- lanthanum scandate (R3̄c): LDA unit-cell volume (hexagonal axes, Z = 6) 382.1 Å³, volume per atom 12.74 Å³
- PdAuAgIn (I4̄m2): r2SCAN-L unit-cell volume 142.7 Å³, number of formula units Z 2
- Pd₂AlSi (P2₁/c): PET-MAD-S 1.6 (machine-learned potential) unit-cell volume 241.4 Å³, number of atoms in the cell 16
- Mg₃HgSe₄ (P4̄3m): r²SCAN unit-cell volume 215.9 Å³, number of formula units Z 1, volume per atom 26.98 Å³
- AgGaSO₅ (C2/c): PBEsol unit-cell volume (Z = 4) 372.6 Å³
- TiRuTe (F4̄3m): PBEsol unit-cell volume 222.2 Å³, number of atoms in the cell 12
- Ga₂AlN₃ (P3m1): SevenNet-l3i5+D3(BJ) (machine-learned potential) unit-cell volume (Z = 1) 66.77 Å³
- In₂Ga₃Sb₂As₃ (Imm2): HSEsol unit-cell volume 533.0 Å³, number of atoms in the cell 20
- InAlS₃ (Cm): PET-OMat-S+D3(BJ) (machine-learned potential) unit-cell volume 205.2 Å³, number of formula units Z 2, volume per atom 20.52 Å³
- NiCo₂Ge₂ (P3m1): HSE03 unit-cell volume 62.35 Å³, number of atoms in the cell 5
- TaRu₂Si (P4/mmm): PET-MAD-S 1.6 (machine-learned potential) unit-cell volume 55.99 Å³, number of formula units Z 1, volume per atom 14.00 Å³
- NaNbB2O6 (Cc): r2SCAN+rVV10 unit-cell volume 483.2 Å³, number of formula units Z 4
- CdTa2O6 (Cc): r²SCAN unit-cell volume (Z = 4) 460.1 Å³
- Cs2PdBr3Cl (Amm2): PBEsol unit-cell volume 552.0 Å³, number of formula units Z 2, volume per atom 39.43 Å³
- TaBi₂SbO₁₀ (P4mm): PET-OMat-S (machine-learned potential) unit-cell volume (Z = 1) 301.2 Å³
- Hf₂ZrGeO₈ (I4̄2m): r²SCAN unit-cell volume (24 atoms) 260.6 Å³, volume per atom 10.86 Å³
- Y₃ScO₆ (R3̄): PBEsol unit-cell volume (hexagonal axes, 60 atoms) 832.4 Å³
- ZrCuPdAl (F4̄3m): LDA unit-cell volume (16 atoms) 242.0 Å³
- C₄H₆Te₄ (P2₁/c): rVV10 unit-cell volume (28 atoms) 439.6 Å³
- Cs₂InAlCl₆ (Fm3̄m): LDA unit-cell volume 1126 Å³, number of formula units Z 4, volume per atom 28.14 Å³
- PbFCl-type SrFCl: PET-OMat-S (machine-learned potential) unit-cell volume (6 atoms) 122.7 Å³
- Sc₂InYN₄ (Cmmm): rev-vdW-DF2 unit-cell volume 201.0 Å³, number of formula units Z 2, volume per atom 12.56 Å³
- Sc₅AuAl₄ (P4/mmm): PET-OMAD-S (machine-learned potential) unit-cell volume 187.5 Å³, number of atoms in the cell 10
- Y₃NiAg (C2/m): r²SCAN unit-cell volume 495.2 Å³, number of atoms in the cell 20